First-principles data

| Formula | Symmetry | System | Theory | Remark | Result | lab value |
|---|---|---|---|---|---|---|
| NaCuSe | P63/mmc | - | HSE06+D3 | - | high-frequency dielectric constant 6.24; min. optical phonon freq. (Γ point) 65 cm⁻¹; highest zone-centre vibrational frequency including the LO shift 250 cm⁻¹ | - |
| MnAsO4·H2O | C2/c | - | r2SCAN+U | - | density 3.66 g cm⁻³; energy relative to competing phases -29 meV per atom | - |
| LiScIrAl | F-43m | - | PBEsol with the coupling to phonons | - | electronic specific heat coefficient γ 8.65 mJ/(mol K²) | - |
| KCaI3 | Cmcm | - | vdW-DF-cx | - | magnetic moment 0.00 μB per atom | - |
| AgMn3O6 | C2/m | - | r2SCAN+U | the magnetic order is undecided | maximum local magnetic moment 3.30 μB; magnetization 1.00 T; lowest energy among non-FM spin configurations, referenced to FM 0.0 meV per magnetic atom | - |
| LiMnVO4 | Cmcm | - | r2SCAN+U | - | maximum local magnetic moment 4.19 μB; magnetization 0.00 T; lowest energy among non-FM spin configurations, referenced to FM -9.3 meV per magnetic atom | - |
| BaCu2Se2 | I4/mmm | -0.5% equibiaxial strain in (001) | PBE | doubtful | hole eff. mass (directional harmonic avg.) 0.280 mₑ | - |
| arsenopyrite-type RhP2 | P21/c | - | r²SCAN | - | maximum-to-minimum directional phonon thermal conductivity ratio at 300 K from the r²SCAN functional 1.2; r2SCAN phonon thermal conductivity κ_ph in the direction of poorest heat conduction at 300 K 39.26 W/m-K; mean relative phonon linewidth at 300 K (r2SCAN) 0.3 %; largest principal value of the r2SCAN BTE lattice thermal conductivity tensor at 300 K 46.22 W/m-K; phonon mean-free-path at a normalised accumulated thermal conductivity of 0.5 at 300 K (Peierls–Boltzmann equation, r²SCAN) 157.3 nm; κ_L (avg., isotopically pure, 300 K, r2SCAN-BTE) 43.48 W/m-K | - |
| Ba2PbWO6 | I4/m | - | HSE06 | - | calculated electronic band gap 3.14 eV | - |
| NaAcSb2Se | P21/m | - | r2SCAN+rVV10 | - | density 6.74 g cm⁻³; energy relative to competing phases 17 meV per atom; E_coh 3.88 eV per atom; N(E_F) 0.11 per eV per atom | - |
| B1 LaP | - | [001] axis strained uniaxially by -0.75% | r²SCAN | - | elastic strain energy 0.813 meV per atom; applied uniaxial stress (σ > 0 for tension) -1.244 GPa | - |
| La3PSe3 | Pm-3m | - | r2SCAN+rVV10 | - | magnetic moment 0.00 μB per atom | - |
| LiV3(BO3)2(CO3)2 | P-1 | - | r²SCAN | - | cell volume per atom 9.0 A^3/atom | - |
| SiH3(NH2) | Cmc21 | - | r2SCAN+D4 | - | formation energy -0.20 eV per atom | - |
| NaPbCl3 | R-3 | - | r2SCAN+rVV10 | - | cell volume per atom 28.2 A^3/atom | - |
| double perovskite Ba2FeWO6 | Fm-3m | - | r2SCAN+U | - | density 7.45 g cm⁻³; energy relative to competing phases -49 meV per atom | - |
| LiSr2NI2 | P-3m1 | - | r²SCAN | - | magnetic moment 0.00 μB per atom | - |
| BaTaO2N | Pmc21 | - | r²SCAN | - | density 8.56 g cm⁻³; energy relative to competing phases 6 meV per atom; E_coh 6.75 eV per atom | - |
| CO2 | Cmce | - | PBE0 | - | calculated smallest direct gap 9.33 eV; density 1.35 g cm⁻³; energy relative to competing phases 5 meV per atom | CO2 (solid, Pa-3): density = 1.56 g/cm³ (solid) |
| V2O5 | P4/nmm | - | r2SCAN+U | - | formation energy -2.29 eV per atom | V2O5 (orthorhombic, Pmmn): formation enthalpy = -1551 kJ/mol (298 K) |
| TaOs | Cmcm | - | PBE | - | density 18.45 g cm⁻³; E_coh 8.43 eV per atom; N(E_F) 0.63 per eV per atom | - |
| La2CeO5 | R-3m | - | r²SCAN | - | formation energy -3.69 eV per atom | - |
| HfTiCCl2 | P3m1 | - | r2SCAN+rVV10, from the optical spectrum | - | plasma frequency of the conduction electrons 2.27 eV | - |
| CsTaB2O6 | Pmn21 | - | HSE06 | - | calculated smallest direct gap 5.27 eV | - |